- MnNiP (space group P4/nmm): r2SCAN magnetic moment 0.00 μB per formula unit
- Mn₂Co₃PtNi₂ (space group Cmmm): AM05 (remark: another spin order may be lower) magnetic moment 12.25 μB per formula unit